Calculated properties

According to HSE06 + SOC, free holes in TiPtSr2O6 (#87) has a S (600 K, doping 1e+18 cm⁻³) of 785 μV K⁻¹, a S (600 K, doping 1e+19 cm⁻³) of 587 μV K⁻¹, a S (600 K, doping 1e+20 cm⁻³) of 389 μV K⁻¹ and a S (600 K, doping 1e+21 cm⁻³) of 197 μV K⁻¹.
At the r2SCAN + SOC level, free holes in LuTlS2 (#166) shows a S (600 K, doping 1e+18 cm⁻³) of 476 μV K⁻¹, a S (600 K, doping 1e+19 cm⁻³) of 282 μV K⁻¹ and a S (600 K, doping 1e+20 cm⁻³) of 115 μV K⁻¹.
At the r2SCAN + SOC level, free carriers (electrons) in In2Zn5S8 (#119) shows a S (600 K, doping 1e+18 cm⁻³) of -381 μV K⁻¹, a S (600 K, doping 1e+19 cm⁻³) of -193 μV K⁻¹ and a S (600 K, doping 1e+20 cm⁻³) of -64 μV K⁻¹.
According to r2SCAN + SOC, free carriers (electrons) in ZnBaGe (#194) (remark: The undoped crystal's own electrons and holes change the coefficient by 10 μV/K or more up to 10²¹ per cm³ at 300 K, up to 10²¹ at 600 K and up to 10²¹ at 900 K, and the second set's often at heavier doping and lower temperature too. Those values hang on the overlap, and on giving electrons and holes the same relaxation time. r2SCAN can close a real gap. HSE06 gives these bands no gap) has a S (600 K, doping 1e+18 cm⁻³) of -4 μV K⁻¹, a S (600 K, doping 1e+19 cm⁻³) of -4 μV K⁻¹, a S (600 K, doping 1e+20 cm⁻³) of -5 μV K⁻¹ and a S (600 K, doping 1e+21 cm⁻³) of -13 μV K⁻¹.
At the r2SCAN + SOC level, free carriers (electrons) in NbBiBa2O6 (#148) shows a S (600 K, doping 1e+18 cm⁻³) of -612 μV K⁻¹, a S (600 K, doping 1e+19 cm⁻³) of -415 μV K⁻¹, a S (600 K, doping 1e+20 cm⁻³) of -227 μV K⁻¹ and a S (600 K, doping 1e+21 cm⁻³) of -87 μV K⁻¹.
According to HSE06 + SOC, free carriers (electrons) in SnAgLaTe3 (#11) has a S (600 K, doping 1e+18 cm⁻³) of -611 μV K⁻¹, a S (600 K, doping 1e+19 cm⁻³) of -415 μV K⁻¹, a S (600 K, doping 1e+20 cm⁻³) of -229 μV K⁻¹ and a S (600 K, doping 1e+21 cm⁻³) of -72 μV K⁻¹.
At the r2SCAN + SOC level, free holes in GaLiBr4 (#14) shows a S (600 K, doping 1e+18 cm⁻³) of 728 μV K⁻¹, a S (600 K, doping 1e+19 cm⁻³) of 530 μV K⁻¹, a S (600 K, doping 1e+20 cm⁻³) of 333 μV K⁻¹ and a S (600 K, doping 1e+21 cm⁻³) of 148 μV K⁻¹.
At the r2SCAN + SOC level, holes in CaMgS2 (R-3m) shows a S (600 K, doping 1e+18 cm⁻³) of 619 μV K⁻¹, a S (600 K, doping 1e+19 cm⁻³) of 423 μV K⁻¹, a S (600 K, doping 1e+20 cm⁻³) of 245 μV K⁻¹ and a S (600 K, doping 1e+21 cm⁻³) of 120 μV K⁻¹.
At the r2SCAN + SOC level, free carriers (electrons) in Ag2GeTe3 (#9) (remark: The undoped crystal's own electrons and holes change the coefficient by 10 μV/K or more up to 10¹⁸ per cm³ at 300 K, up to 10¹⁹ at 600 K and up to 10²⁰ at 900 K, and the second set's often at heavier doping and lower temperature too. Those values hang on the gap, and on giving electrons and holes the same relaxation time. r2SCAN usually makes a gap too narrow. HSE06 gives these bands a gap of 0.27 eV) shows a S (600 K, doping 1e+18 cm⁻³) of -64 μV K⁻¹, a S (600 K, doping 1e+19 cm⁻³) of -146 μV K⁻¹, a S (600 K, doping 1e+20 cm⁻³) of -162 μV K⁻¹ and a S (600 K, doping 1e+21 cm⁻³) of -64 μV K⁻¹.
According to HSE06 + SOC, free carriers (electrons) in In2CuAsS2 (#119) has a S (600 K, doping 1e+18 cm⁻³) of -286 μV K⁻¹ and a S (600 K, doping 1e+19 cm⁻³) of -121 μV K⁻¹.
At the r2SCAN + SOC level, free holes in AsSe2 (#5) shows a S (600 K, doping 1e+18 cm⁻³) of 617 μV K⁻¹, a S (600 K, doping 1e+19 cm⁻³) of 420 μV K⁻¹, a S (600 K, doping 1e+20 cm⁻³) of 228 μV K⁻¹ and a S (600 K, doping 1e+21 cm⁻³) of 81 μV K⁻¹.
According to HSE06 + SOC, free carriers (electrons) in PtGeS3 (#12) has a S (600 K, doping 1e+18 cm⁻³) of -460 μV K⁻¹, a S (600 K, doping 1e+19 cm⁻³) of -267 μV K⁻¹ and a S (600 K, doping 1e+20 cm⁻³) of -108 μV K⁻¹.